Simulation summary

Mg4 Pt4 Sr3 (Immm)
functional: r2SCAN meta-GGA
unit cell volume (22 atoms): 502.0 Å³

As2 Cs1 Li1 O6 (C2)
functional: r2SCAN meta-GGA
cell volume (20 atoms): 362.0 Å³

Ga1 Nb2 Ta1 (P4/mmm)
functional: WC
conventional cell volume (4 atoms): 67.58 Å³

As1 Ni1 Zn1 (F-43m)
functional: r2SCAN+rVV10
volume of the conventional unit cell (Z = 4): 174.9 Å³
volume per atom: 14.57 Å³

CsKPdBr4 (Pmmm)
functional: PET-OMAD-S (machine-learned potential)
volume of the unit cell (7 atoms): 258.8 Å³

Hf1 S2 Se2 Te1 (P-1)
functional: rVV10
cell volume (12 atoms): 309.8 Å³
volume per atom: 25.82 Å³

Cd1 Cl6 Pb1 Sn1 (P312)
functional: GGA-PBEsol
volume of the unit cell (9 atoms): 251.2 Å³

S3 V1 Zn1 (C222_1)
functional: r2SCAN+rVV10
cell volume (20 atoms): 408.2 Å³
volume per atom: 20.41 Å³

Ag1 Co5 Cu1 (I4mm)
functional: r2SCAN meta-GGA
unit cell volume (Z = 2): 167.8 Å³

Pd1 Pt1 S6 Si2 (Cm)
functional: DFT-LDA
conventional cell volume (Z = 2): 383.5 Å³

Cu3 In1 (Pm-3m)
functional: r2SCAN meta-GGA
unit cell volume: 55.39 Å³
number of atoms in the cell: 4

zirconium selenite (P2_1)
functional: r2SCAN+rVV10
unit cell volume (Z = 2): 269.8 Å³
volume per atom: 14.99 Å³

phenacite-type germanium nitride
functional: PET-OMat-S (machine-learned potential)
cell volume V (14 atoms): 177.9 Å³

N12 Re1 Sc4 Y7 (P3m1)
functional: r2SCANh
cell volume (Z = 1): 311.0 Å³
volume per atom: 12.96 Å³

Ca2 Pt3 Sb1 (R-3m)
functional: MACE-MPA-0 (machine-learned potential)
volume of the conventional unit cell (hexagonal axes, Z = 3): 366.7 Å³
volume per atom: 20.37 Å³

Mn1 O6 Sn1 V1 (P2_12_12)
functional: r2SCAN+U+rVV10
cell volume V: 754.6 Å³
number of formula units Z: 8
volume per atom: 10.48 Å³